Crystal; Space group; Functional; Result
ZrNi6Ga; P4/mmm; r2SCAN meta-GGA; "Im ε_inter at ħω = 0.5 eV 25; Im ε_inter at ħω = 0.75 eV 36; Im ε_inter at ħω = 1 eV 44; Im ε_inter at ħω = 1.25 eV 49; Im ε_inter at ħω = 1.5 eV 46; Im ε_inter at ħω = 2 eV 33"
Hf₂Pd₂Sn; P4/mbm, no. 127; r2SCAN meta-GGA; "Im ε_inter at ħω = 3 eV 17; Im ε_inter at ħω = 5 eV 9.2"
Sc₂ZrPtO; P4/mmm, no. 123; r2SCAN meta-GGA; "Im ε_inter at ħω = 3 eV 6.0; Im ε_inter at ħω = 5 eV 9.1"
Ba₂Pt₃Ga₅; Ibam, no. 72; r2SCAN meta-GGA; "Im ε_inter at ħω = 3 eV 9.0; Im ε_inter at ħω = 5 eV 6.7"
BaSrSb₂; Cm, no. 8; r2SCAN+rVV10; "Im ε_inter at ħω = 3 eV 11; Im ε_inter at ħω = 5 eV 7.7"
Ca₂Pd₃Zn; R3̄m, no. 166; r2SCAN meta-GGA; "Im ε_inter at ħω = 0.5 eV 35; Im ε_inter at ħω = 0.75 eV 46; Im ε_inter at ħω = 1 eV 34; Im ε_inter at ħω = 1.25 eV 31; Im ε_inter at ħω = 1.5 eV 29; Im ε_inter at ħω = 2 eV 14"
V₄W₅Mo; C2/m, no. 12; r2SCAN meta-GGA; "Im ε_inter at ħω = 3 eV 19; Im ε_inter at ħω = 5 eV 21"
CrB-type MnB; -; r2SCAN meta-GGA; "Im ε_inter at ħω = 3 eV 16; Im ε_inter at ħω = 5 eV 9.6"
HfNi2B2; I4/mmm; r2SCAN meta-GGA; "Im ε_inter at ħω = 3 eV 10; Im ε_inter at ħω = 5 eV 7.3"
HfSb₂; P4/nmm, no. 129; r2SCAN meta-GGA; "Im ε_inter at ħω = 0.5 eV 20; Im ε_inter at ħω = 0.75 eV 14; Im ε_inter at ħω = 1 eV 14; Im ε_inter at ħω = 1.25 eV 14; Im ε_inter at ħω = 1.5 eV 20; Im ε_inter at ħω = 2 eV 29"
SnSbO4; I41md; r2SCAN meta-GGA; "Im ε_inter at ħω = 0.5 eV 13; Im ε_inter at ħω = 0.75 eV 9.4; Im ε_inter at ħω = 1 eV 7.9; Im ε_inter at ħω = 1.25 eV 2.5; Im ε_inter at ħω = 1.5 eV 0.95; Im ε_inter at ħω = 2 eV 5.8"
TaNbIn; I4mm, no. 107; r2SCAN meta-GGA; "Im ε_inter at ħω = 3 eV 17; Im ε_inter at ħω = 5 eV 14"
Sr₂Ni₂Ir; Immm, no. 71; r2SCAN meta-GGA; "Im ε_inter at ħω = 3 eV 10; Im ε_inter at ħω = 5 eV 4.9"
ScMgCuAg; F-43m; r2SCAN meta-GGA; "Im ε_inter at ħω = 3 eV 8.0; Im ε_inter at ħω = 5 eV 8.8"
SrAu₄Al; Cmcm, no. 63; r2SCAN meta-GGA; "Im ε_inter at ħω = 0.5 eV 96; Im ε_inter at ħω = 0.75 eV 73; Im ε_inter at ħω = 1 eV 60; Im ε_inter at ħω = 1.25 eV 38; Im ε_inter at ħω = 1.5 eV 26; Im ε_inter at ħω = 2 eV 14"
Ca₄Au; Pm3̄m, no. 221; r2SCAN meta-GGA; "Im ε_inter at ħω = 3 eV 3.2; Im ε_inter at ħω = 5 eV 2.1"
Hf₆NiGe₂; P6̄2m, no. 189; r2SCAN meta-GGA; "Im ε_inter at ħω = 3 eV 13; Im ε_inter at ħω = 5 eV 8.3"
Nb9Ni4Ge; I4/mcm; r2SCAN meta-GGA; "Im ε_inter at ħω = 3 eV 19; Im ε_inter at ħω = 5 eV 12"
Ca2Zn5Si3; P-4m2; r2SCAN meta-GGA; "Im ε_inter at ħω = 3 eV 15; Im ε_inter at ħω = 5 eV 6.7"
BaRh₂AsP; I4mm, no. 107; r2SCAN meta-GGA; "Im ε_inter at ħω = 3 eV 11; Im ε_inter at ħω = 5 eV 7.2"
SrRhAuGa₂; P4/nmm, no. 129; r2SCAN meta-GGA; "Im ε_inter at ħω = 3 eV 8.9; Im ε_inter at ħω = 5 eV 7.3"
V₂WMo; F4̄3m, no. 216; r2SCAN meta-GGA; "Im ε_inter at ħω = 0.5 eV 50; Im ε_inter at ħω = 0.75 eV 33; Im ε_inter at ħω = 1 eV 28; Im ε_inter at ħω = 1.25 eV 29; Im ε_inter at ħω = 1.5 eV 29; Im ε_inter at ħω = 2 eV 27"
CaPdPt3B; P6/mmm; r2SCAN meta-GGA; "Im ε_inter at ħω = 0.5 eV 74; Im ε_inter at ħω = 0.75 eV 52; Im ε_inter at ħω = 1 eV 38; Im ε_inter at ħω = 1.25 eV 31; Im ε_inter at ħω = 1.5 eV 26; Im ε_inter at ħω = 2 eV 19"
Hf5PdSn3; P63/mcm; r2SCAN meta-GGA; "Im ε_inter at ħω = 3 eV 13; Im ε_inter at ħω = 5 eV 12"